Computed values

Q: What does r2SCAN+rVV10 give for I-4 BPO4(100) on P3121 BiPO4(10-10)?
A: The shortest nearest-neighbor distance across the interface is 1.44 Å.

Q: What does PBEsol give for Cd6Se7Zn [#160]?
A: The elastic modulus C13 is 37.81 GPa, the elastic modulus C33 is 88.09 GPa, the elastic modulus C44 is 14.19 GPa, the Voigt-Reuss-Hill Poisson ratio ν_VRH is 0.360, the speed of sound (longitudinal, polycrystalline) is 3.652 km/s and the vt (polycrystal) is 1.707 km/s.